First-principles data

When rhombohedral CsK<sub>2</sub>Bi<sub>2</sub>Ta<sub>3</sub>O<sub>12</sub> (space group R-3m, No. 166) is calculated with r2SCAN meta-GGA, the volume of the conventional unit cell (hexagonal axes, 60 atoms) is 1147 Å³ and the volume per atom is 19.11 Å³.
When HgCdO2 (space group C2/m) is calculated with r2SCAN+D4, the volume of the conventional unit cell is 123.4 Å³ and the number of formula units Z is 2.
We ran r2SCAN meta-GGA on Ac2Cu2O5 (space group P42/mmc) and found that its volume of the conventional unit cell is 245.0 Å³ and its number of atoms in the cell is 18.
We ran HSE06 hybrid DFT on K2PdSe2 (space group Immm) and found that its volume of the conventional unit cell is 274.2 Å³ and its number of formula units Z is 2.
When orthorhombic Ca<sub>2</sub>PdPtN<sub>2</sub> (space group Pmmm, No. 47) is calculated with r2SCAN meta-GGA, the volume of the conventional unit cell is 100.5 Å³, the number of atoms in the cell is 6 and the volume per atom is 16.74 Å³.
When B2 cobalt monosilicide is calculated with r2SCAN meta-GGA, the volume of the conventional unit cell is 21.08 Å³ and the number of atoms in the cell is 2.
When orthorhombic lithium cyanamide (space group Pnnm, No. 58) is calculated with r2SCAN+rVV10, the volume of the conventional unit cell (Z = 2) is 102.3 Å³ and the volume per atom is 10.23 Å³.
We ran r2SCAN meta-GGA on orthorhombic NbCoRhPd (space group Pmmm, No. 47) and found that its volume of the conventional unit cell is 56.32 Å³, its number of formula units Z is 1 and its volume per atom is 14.08 Å³.
When trigonal Pb<sub>3</sub>Nb<sub>2</sub>TiO<sub>9</sub> (space group P-3m1, No. 164) is calculated with HSE06 hybrid DFT, the volume of the conventional unit cell (Z = 1) is 192.8 Å³.
We ran PBE+D3(BJ) on Mo2S3Se (space group Pm) and found that its volume of the conventional unit cell is 214.6 Å³ and its number of atoms in the cell is 12.
When orthorhombic P<sub>4</sub>N<sub>6</sub>O (space group Pnnm, No. 58) is calculated with r2SCAN meta-GGA, the volume of the conventional unit cell (Z = 2) is 286.8 Å³.
When wurtzite AlSb (space group P63mc) is calculated with GGA-PBE, the volume of the conventional unit cell is 121.0 Å³ and the number of formula units Z is 2.